Calculated properties

* AlV3N4 (P63/mmc): r2SCAN meta-GGA volume of the conventional unit cell (Z = 2) 134.2 Å³